DFT results

Mg3In12Bi (space group P4/mmm) was studied in r2SCAN, where its Fermi-level density of states g(EF) in the presence of SOC equals 0.41 per eV per atom.

Within r2SCAN, B4CrTa (space group P6/mmm, no. 191) is found to have a Fermi-level density of states g(EF) in the presence of SOC of 0.20 per eV per atom and a cohesion energy calculated with SO coupling of 6.52 eV/atom.

YSc2AuN (space group P4/mmm) was studied in r2SCAN, where its Fermi-level density of states g(EF) in the presence of SOC equals 0.69 per eV per atom.

Ag2Au9In (space group P4/mmm, no. 123) was studied in r2SCAN, where its Fermi-level density of states g(EF) in the presence of SOC equals 0.29 per eV per atom.

Within r2SCAN+rVV10, La3SSb2 (space group P-3m1, no. 164) is found to have a Fermi-level density of states g(EF) in the presence of SOC of 0.35 per eV per atom.

Within r2SCAN, Ga3La2SnZn4 (space group P-4m2, no. 115) is found to have a Fermi-level density of states g(EF) in the presence of SOC of 0.31 per eV per atom.

Within r2SCAN, La2Ni5Pt5 (space group Pmmm, no. 47) is found to have a Fermi-level density of states g(EF) in the presence of SOC of 0.70 per eV per atom and a cohesion energy calculated with SO coupling of 5.34 eV/atom.

Fe2NpSi2 (space group I4/mmm, no. 139) was studied in r2SCAN, where its Fermi-level density of states g(EF) in the presence of SOC equals 0.54 per eV per atom.

Within r2SCAN, AgPt9Rh2 (space group P4/mmm, no. 123) is found to have a Fermi-level density of states g(EF) in the presence of SOC of 1.43 per eV per atom.

AuBi4Pd15 (space group P4/mmm, no. 123) was studied in r2SCAN, where its Fermi-level density of states g(EF) in the presence of SOC equals 0.35 per eV per atom.

Within r2SCAN, La2YFeSn (space group P4/mmm) is found to have a Fermi-level density of states g(EF) in the presence of SOC of 0.57 per eV per atom.

Bi2Pd2Pt (space group R-3m, no. 166) was studied in r2SCAN, where its Fermi-level density of states g(EF) in the presence of SOC equals 0.46 per eV per atom.